{"formula": "tantalum carbide (TaC)", "sg": "P6_3/mmc", "xc": "r²SCAN+rVV10", "width of the hyperbolic energy window [eV]": 0.00, "CIE 1976 a,b chroma": 19, "color coordinate L*": 78, "a* (+ red, − green)": 2, "CIELAB b*": 19, "minimum principal-axis plasma energy ħω_p,min [eV]": 4.04}